First-principles data

r²SCAN with HSE06's shift run on a-Si-N-H (31 at.% N and 27 at.% H, balance Si, 2.491 g/cc) (remark: a learned potential made the glass; this method failed a lab check: refractive index) finished: n (λ = 633 nm) = 2.451
r²SCAN with HSE06's shift run on a-Si-H (45 at.% H, balance Si, 2.042 g/cc) (remark: a learned potential made the glass; this method failed a lab check: refractive index) finished: n (λ = 633 nm) = 3.238
r²SCAN with HSE06's shift run on amorphous Zn54Ge20Sn18In8 oxide (remark: a learned potential made the glass) finished: n (λ = 633 nm) = 1.992